At the r2SCAN+D4 level, orthorhombic Bi5O7I (space group Ibca) shows a volume of the unit cell (Z = 8) of 2024 Å³ and a volume per atom of 19.46 Å³.
At the HSE06+D3 level, monoclinic Ga2BiO5 (space group Pc) shows a volume of the unit cell of 702.1 Å³ and a number of atoms in the cell of 64.
At the r2SCAN level, SrMgIn3 (space group I-4m2) shows a volume of the unit cell (Z = 2) of 279.2 Å³.
At the r2SCAN level, hexagonal BeMg2O3 (space group P6_1) shows a volume of the unit cell (36 atoms) of 349.2 Å³ and a volume per atom of 9.700 Å³.
At the HSE06 level, orthorhombic Al5P3Se3 (space group Pmm2) shows a volume of the unit cell of 247.9 Å³, a number of atoms in the cell of 11 and a volume per atom of 22.54 Å³.
At the r2SCAN+rVV10 level, tetragonal AlIn2As3 (space group I-4m2) shows a volume of the unit cell (Z = 2) of 314.0 Å³.
According to r2SCAN, tetragonal TlCo2As2 (space group I4/mmm) has a volume of the unit cell (10 atoms) of 191.4 Å³.
At the SevenNet-l3i5 (machine-learned potential) level, Ru2PtNi (space group C2/m) shows a volume of the unit cell of 110.4 Å³, a number of formula units Z of 2 and a volume per atom of 13.80 Å³.
According to PBE, rhombohedral MoNb (space group R-3m) has a volume of the unit cell (hexagonal axes) of 104.0 Å³, a number of formula units Z of 3 and a volume per atom of 17.33 Å³.
According to AM05, orthorhombic SnO2 (space group Fddd) has a volume of the unit cell of 344.5 Å³ and a number of atoms in the cell of 24.
At the r2SCAN level, LiTlSb2 (space group P4/mmm) shows a volume of the unit cell of 102.8 Å³, a number of formula units Z of 1 and a volume per atom of 25.70 Å³.
At the r2SCAN level, RaAuH2 (space group I4/mcm) shows a volume of the unit cell (16 atoms) of 304.6 Å³.
At the PBEsol level, orthorhombic AlPd2Ca2 (space group Fdd2) shows a volume of the unit cell (40 atoms) of 856.6 Å³ and a volume per atom of 21.41 Å³.
According to HSEsol, triclinic Zn8Cd3HgTe12 (space group P1) has a volume of the unit cell (24 atoms) of 715.0 Å³.
At the r2SCAN level, orthorhombic Al3PAs2 (space group Imm2) shows a volume of the unit cell (12 atoms) of 264.8 Å³.
At the r2SCAN level, tetragonal Fe2PrGe2 (space group I4/mmm) shows a volume of the unit cell of 177.9 Å³ and a number of atoms in the cell of 10.